1. Ni$_7$Cu$_2$ (space group P$\bar{6}$2m): r2SCAN cell parameter a 6.815 Å, unit-cell parameter c 2.422 Å
2. potassium magnesium hydride (KMgH$_3$) (space group Pm$\bar{3}$m): r2SCAN maximum phonon wavenumber 1427 1/cm, highest LO phonon frequency at Γ 1307 1/cm, average phonon frequency 598 1/cm, Debye characteristic temperature from the first moment of the phonon spectrum 1147 K, widest gap in the phonon density of states 142 1/cm, phonon zero-point energy E$_{ZP}$ 111.2 meV per atom